DFT results

[r2SCAN meta-GGA] LaRhPdSbAs [P4/nmm], -3% biaxial strain in the (001) plane: ⟨σ_∥⟩ (tension positive) = -5.308 GPa
[DFT (PBEsol)] In2Ga2SeTe3 [R3m], under biaxial strain of -1.2% in the (0001) plane: ⟨σ_∥⟩ (tension positive) = -0.840 GPa